Computed values

tetragonal V2H (I41/amd) by r²SCAN -> plasma energy 5.2 eV, root mean square Fermi speed 0.37 ×10⁶ m/s, coupling weighted logarithmic mean phonon energy 23 meV, coupling weighted root mean square phonon energy 31 meV, lambda times mean square phonon energy 660 meV², phonon energy below which half of lambda lies 26 meV
rhombohedral La8As4PS3 (R-3m) by r²SCAN -> plasma energy 3.8 eV, root mean square Fermi speed 0.69 ×10⁶ m/s, states of both spins at Fermi level 0.33 per eV per atom, electron phonon coupling lambda 0.23, transport electron phonon coupling 0.27, phonon energy below which half of the transport coupling lies 16 meV
tetragonal IrO2 (P42/mnm) by PBEsol+SOC -> plasma energy 3.3 eV, root mean square Fermi speed 0.31 ×10⁶ m/s, states of both spins at Fermi level 0.46 per eV per atom, electron phonon coupling lambda 0.18, transport electron phonon coupling 0.18, phonon energy below which half of the transport coupling lies 70 meV
orthorhombic SrMg2Ag (Cmcm) by r²SCAN -> plasma energy 4.5 eV, root mean square Fermi speed 0.62 ×10⁶ m/s, coupling weighted logarithmic mean phonon energy 13 meV, coupling weighted root mean square phonon energy 17 meV, lambda times mean square phonon energy 85 meV², phonon energy below which half of lambda lies 14 meV
eta-AuSn4 (Ccce) by r²SCAN -> plasma energy 5.5 eV, root mean square Fermi speed 0.82 ×10⁶ m/s, states of both spins at Fermi level 0.44 per eV per atom, electron phonon coupling lambda 0.84, transport electron phonon coupling 0.83, phonon energy below which half of the transport coupling lies 6.4 meV
rhombohedral PdPt2Sn4 (R-3m) by PBEsol+SOC -> plasma energy 5.8 eV, root mean square Fermi speed 0.92 ×10⁶ m/s, states of both spins at Fermi level 0.32 per eV per atom, electron phonon coupling lambda 0.37, transport electron phonon coupling 0.36, phonon energy below which half of the transport coupling lies 8.6 meV
orthorhombic SmNiGe3 (Cmmm) by r²SCAN -> plasma energy (a) 4.8 eV, plasma energy (b) 2.5 eV, plasma energy (c) 4.5 eV
Ho2NiGe6 (Amm2) by r²SCAN -> plasma energy 4.1 eV, root mean square Fermi speed 0.77 ×10⁶ m/s, coupling weighted logarithmic mean phonon energy 12 meV, coupling weighted root mean square phonon energy 14 meV, lambda times mean square phonon energy 100 meV², phonon energy below which half of lambda lies 12 meV
tetradymite-type Hf2PTe2 by r²SCAN -> plasma energy 3.8 eV, root mean square Fermi speed 0.70 ×10⁶ m/s, states of both spins at Fermi level 0.29 per eV per atom, electron phonon coupling lambda 0.38, transport electron phonon coupling 0.53, phonon energy below which half of the transport coupling lies 11 meV
α-Nb2C (Pnma) by r²SCAN -> plasma energy 2.2 eV, root mean square Fermi speed 0.37 ×10⁶ m/s, states of both spins at Fermi level 0.20 per eV per atom, electron phonon coupling lambda 0.17, transport electron phonon coupling 0.18, phonon energy below which half of the transport coupling lies 24 meV
L12 NbRu3 (Pm-3m) by r²SCAN -> plasma energy 8.1 eV, root mean square Fermi speed 0.61 ×10⁶ m/s, coupling weighted logarithmic mean phonon energy 17 meV, coupling weighted root mean square phonon energy 18 meV, lambda times mean square phonon energy 270 meV², phonon energy below which half of lambda lies 17 meV
PtB (P-3m1) by PBEsol+SOC -> plasma energy 2.6 eV, root mean square Fermi speed 0.57 ×10⁶ m/s, coupling weighted logarithmic mean phonon energy 13 meV, coupling weighted root mean square phonon energy 36 meV, lambda times mean square phonon energy 130 meV², phonon energy below which half of lambda lies 10 meV